According to HSE06 with spin–orbit coupling, hole carriers in SrYCuTe2Se (Cmcm) has a maximum power factor divided by relaxation time at 300 K with a Seebeck coefficient magnitude of at least 100 μV/K of 4.8 ×10¹⁰ W/(m K² s).
According to r²SCAN with spin–orbit coupling, p-type carriers in BiSb<sub>3</sub>Te<sub>6</sub> (Cm, #8) (remark: The undoped crystal's own electrons and holes change the coefficient by 10 μV/K or more up to 10¹⁸ per cm³ at 300 K, up to 10¹⁹ at 600 K and up to 10²⁰ at 900 K, and the second set's often at heavier doping and lower temperature too. Those values hang on the gap, and on giving electrons and holes the same relaxation time. r2SCAN usually makes a gap too narrow. HSE06 gives these bands a gap of 0.12 eV) has a peak thermoelectric power factor per relaxation time at 300 K of 21 ×10¹⁰ W/(m K² s), a peak thermoelectric power factor per relaxation time at 600 K of 38 ×10¹⁰ W/(m K² s) and a peak thermoelectric power factor per relaxation time at 900 K of 47 ×10¹⁰ W/(m K² s).
According to r²SCAN with spin–orbit coupling, free carriers (electrons) in InAuLi<sub>2</sub> (F-43m, #216) (remark: The undoped crystal's own electrons and holes change the coefficient by 10 μV/K or more up to 10²¹ per cm³ at 300 K, up to 10²¹ at 600 K and up to 10²¹ at 900 K, and the second set's often at heavier doping and lower temperature too. Those values hang on the overlap, and on giving electrons and holes the same relaxation time. r2SCAN can close a real gap. HSE06 gives these bands no gap) has a peak thermoelectric power factor per relaxation time at 300 K of 0.011 ×10¹⁰ W/(m K² s), a peak thermoelectric power factor per relaxation time at 600 K of 0.051 ×10¹⁰ W/(m K² s) and a peak thermoelectric power factor per relaxation time at 900 K of 0.12 ×10¹⁰ W/(m K² s).
At the HSE06 with spin–orbit coupling level, free carriers (electrons) in AlCuTeSe (Cc, #9) shows a maximum power factor divided by relaxation time at 300 K with a Seebeck coefficient magnitude of at least 100 μV/K of 1.6 ×10¹⁰ W/(m K² s).
At the HSE06 with spin–orbit coupling level, p-type carriers in ZrOSe (P2<sub>1</sub>3, #198) shows a peak thermoelectric power factor per relaxation time at 300 K of 6.3 ×10¹⁰ W/(m K² s), a peak thermoelectric power factor per relaxation time at 600 K of 16 ×10¹⁰ W/(m K² s) and a peak thermoelectric power factor per relaxation time at 900 K of 29 ×10¹⁰ W/(m K² s).
According to r²SCAN with spin–orbit coupling, p-type carriers in CuYCaSe<sub>2</sub>S (Cmcm, #63) has a peak thermoelectric power factor per relaxation time at 300 K of 7.0 ×10¹⁰ W/(m K² s), a peak thermoelectric power factor per relaxation time at 600 K of 22 ×10¹⁰ W/(m K² s) and a peak thermoelectric power factor per relaxation time at 900 K of 37 ×10¹⁰ W/(m K² s).
At the r²SCAN with spin–orbit coupling level, free carriers (electrons) in GaInCu<sub>2</sub>S<sub>4</sub> (I-42m, #121) (remark: The undoped crystal's own electrons and holes change the coefficient by 10 μV/K or more up to 10¹⁸ per cm³ at 900 K, and the second set's often at heavier doping and lower temperature too. Those values hang on the gap, and on giving electrons and holes the same relaxation time. r2SCAN usually makes a gap too narrow. HSE06 gives these bands a gap of 1.42 eV) shows a maximum power factor divided by relaxation time at 600 K with a Seebeck coefficient magnitude of at least 100 μV/K of 3.9 ×10¹⁰ W/(m K² s) and a maximum power factor divided by relaxation time at 900 K with a Seebeck coefficient magnitude of at least 100 μV/K of 9.0 ×10¹⁰ W/(m K² s).
At the r²SCAN with spin–orbit coupling level, free carriers (electrons) in Mg<sub>4</sub>P<sub>6</sub>ON<sub>12</sub> (I-43m, #217) shows a peak thermoelectric power factor per relaxation time at 300 K of 3.0 ×10¹⁰ W/(m K² s), a peak thermoelectric power factor per relaxation time at 600 K of 7.6 ×10¹⁰ W/(m K² s) and a peak thermoelectric power factor per relaxation time at 900 K of 12 ×10¹⁰ W/(m K² s).
At the HSE06 with spin–orbit coupling level, p-type carriers in B2 IrSc shows a peak thermoelectric power factor per relaxation time at 300 K of 14 ×10¹⁰ W/(m K² s), a peak thermoelectric power factor per relaxation time at 600 K of 39 ×10¹⁰ W/(m K² s) and a peak thermoelectric power factor per relaxation time at 900 K of 63 ×10¹⁰ W/(m K² s).
According to HSE06 with spin–orbit coupling, holes in BiSbTe2S (R3m) has a peak thermoelectric power factor per relaxation time at 600 K of 41 ×10¹⁰ W/(m K² s) and a peak thermoelectric power factor per relaxation time at 900 K of 69 ×10¹⁰ W/(m K² s).
At the r²SCAN with spin–orbit coupling level, free carriers (electrons) in AlLaH<sub>6</sub> (R-3m, #166) shows a maximum power factor divided by relaxation time at 300 K with a Seebeck coefficient magnitude of at least 100 μV/K of 19 ×10¹⁰ W/(m K² s).
According to HSE06 with spin–orbit coupling, free carriers (electrons) in TaSbO<sub>5</sub> (C2/c, #15) has a maximum power factor divided by relaxation time at 600 K with a Seebeck coefficient magnitude of at least 100 μV/K of 20 ×10¹⁰ W/(m K² s).
At the HSE06 with spin–orbit coupling level, holes in Sr2Bi2O2Se3 (C2/m) shows a peak thermoelectric power factor per relaxation time at 300 K of 8.4 ×10¹⁰ W/(m K² s), a peak thermoelectric power factor per relaxation time at 600 K of 27 ×10¹⁰ W/(m K² s) and a peak thermoelectric power factor per relaxation time at 900 K of 45 ×10¹⁰ W/(m K² s).
At the HSE06 with spin–orbit coupling level, free carriers (electrons) in Sr<sub>2</sub>Ba<sub>2</sub>P<sub>2</sub>O (I4/mmm, #139) shows a peak thermoelectric power factor per relaxation time at 300 K of 2.8 ×10¹⁰ W/(m K² s), a peak thermoelectric power factor per relaxation time at 600 K of 7.4 ×10¹⁰ W/(m K² s) and a peak thermoelectric power factor per relaxation time at 900 K of 13 ×10¹⁰ W/(m K² s).
According to HSE06 with spin–orbit coupling, free carriers (electrons) in Cd<sub>2</sub>As<sub>3</sub>I (C2/c, #15) has a peak thermoelectric power factor per relaxation time at 300 K of 5.3 ×10¹⁰ W/(m K² s), a peak thermoelectric power factor per relaxation time at 600 K of 18 ×10¹⁰ W/(m K² s) and a peak thermoelectric power factor per relaxation time at 900 K of 34 ×10¹⁰ W/(m K² s).
At the r²SCAN with spin–orbit coupling level, free carriers (electrons) in ZnBaO<sub>2</sub> (P3<sub>1</sub>21, #152) shows a peak thermoelectric power factor per relaxation time at 300 K of 2.6 ×10¹⁰ W/(m K² s), a peak thermoelectric power factor per relaxation time at 600 K of 7.1 ×10¹⁰ W/(m K² s) and a peak thermoelectric power factor per relaxation time at 900 K of 13 ×10¹⁰ W/(m K² s).
According to HSE06 with spin–orbit coupling, p-type carriers in RuAsP (Pmn2<sub>1</sub>, #31) has a maximum power factor divided by relaxation time at 300 K with a Seebeck coefficient magnitude of at least 100 μV/K of 26 ×10¹⁰ W/(m K² s).
According to HSE06 with spin–orbit coupling, free carriers (electrons) in Na<sub>3</sub>POS<sub>3</sub> (Cmc2<sub>1</sub>, #36) has a maximum power factor divided by relaxation time at 300 K with a Seebeck coefficient magnitude of at least 100 μV/K of 3.7 ×10¹⁰ W/(m K² s) and a maximum power factor divided by relaxation time at 600 K with a Seebeck coefficient magnitude of at least 100 μV/K of 13 ×10¹⁰ W/(m K² s).
According to HSE06 with spin–orbit coupling, p-type carriers in AlScCaSiO<sub>6</sub> (C2, #5) (remark: The holes are so heavy that they may hop rather than move in bands, which the calculation assumes) has a peak thermoelectric power factor per relaxation time at 300 K of 5.6 ×10¹⁰ W/(m K² s), a peak thermoelectric power factor per relaxation time at 600 K of 5.4 ×10¹⁰ W/(m K² s) and a peak thermoelectric power factor per relaxation time at 900 K of 5.2 ×10¹⁰ W/(m K² s).
At the HSE06 with spin–orbit coupling level, electrons in GeP2Se6 (R3) shows a peak thermoelectric power factor per relaxation time at 300 K of 9.2 ×10¹⁰ W/(m K² s), a peak thermoelectric power factor per relaxation time at 600 K of 20 ×10¹⁰ W/(m K² s) and a peak thermoelectric power factor per relaxation time at 900 K of 25 ×10¹⁰ W/(m K² s).
According to r²SCAN with spin–orbit coupling, p-type carriers in AlSiO<sub>3</sub> (P-31m, #162) has a peak thermoelectric power factor per relaxation time at 300 K of 6.7 ×10¹⁰ W/(m K² s), a peak thermoelectric power factor per relaxation time at 600 K of 26 ×10¹⁰ W/(m K² s) and a peak thermoelectric power factor per relaxation time at 900 K of 46 ×10¹⁰ W/(m K² s).
According to HSE06 with spin–orbit coupling, free carriers (electrons) in Cd<sub>4</sub>NaP<sub>3</sub> (R-3m, #166) has a maximum power factor divided by relaxation time at 300 K with a Seebeck coefficient magnitude of at least 100 μV/K of 1.3 ×10¹⁰ W/(m K² s) and a maximum power factor divided by relaxation time at 600 K with a Seebeck coefficient magnitude of at least 100 μV/K of 4.9 ×10¹⁰ W/(m K² s).
At the HSE06 with spin–orbit coupling level, p-type carriers in Sr<sub>4</sub>P<sub>2</sub>Te (Fd-3m, #227) shows a peak thermoelectric power factor per relaxation time at 300 K of 11 ×10¹⁰ W/(m K² s), a peak thermoelectric power factor per relaxation time at 600 K of 13 ×10¹⁰ W/(m K² s) and a peak thermoelectric power factor per relaxation time at 900 K of 15 ×10¹⁰ W/(m K² s).
According to r²SCAN with spin–orbit coupling, electrons in Cu3PSe3S (Cm) (remark: The undoped crystal's own electrons and holes change the coefficient by 10 μV/K or more up to 10¹⁸ per cm³ at 600 K and up to 10¹⁹ at 900 K, and the second set's often at heavier doping and lower temperature too. Those values hang on the gap, and on giving electrons and holes the same relaxation time. r2SCAN usually makes a gap too narrow. HSE06 gives these bands a gap of 1.10 eV) has a maximum power factor divided by relaxation time at 300 K with a Seebeck coefficient magnitude of at least 100 μV/K of 4.9 ×10¹⁰ W/(m K² s) and a maximum power factor divided by relaxation time at 600 K with a Seebeck coefficient magnitude of at least 100 μV/K of 17 ×10¹⁰ W/(m K² s).